Simulation summary

* NiRhF6 (Fm-3m): r²SCAN+U enthalpy of formation -1.9 eV atom⁻¹
* rhombohedral Ni₂TeSe (R3m): DFT-r2SCAN enthalpy of formation -0.2 eV atom⁻¹
* orthorhombic VTaB₄ (Pmma): AM05 (remark: doubtful: it includes the strain energy of another functional's geometry) enthalpy of formation -0.7 eV atom⁻¹
* rhombohedral Hf₂PdO₆ (R3̄m): DFT-r2SCAN enthalpy of formation -2.5 eV atom⁻¹
* cubic ZnBa₂SeO₆ (Fm3̄m): DFT-HSE06 enthalpy of formation -1.8 eV atom⁻¹
* trigonal Sn₂K₂Ge₂O₇ (P3̄m1): DFT-r2SCAN enthalpy of formation -1.8 eV atom⁻¹
* monoclinic La₂B₅ (P2₁/c): DFT-r2SCAN enthalpy of formation -0.5 eV atom⁻¹
* trigonal PtNaRbC₂ (P3m1): rSCAN enthalpy of formation -0.1 eV atom⁻¹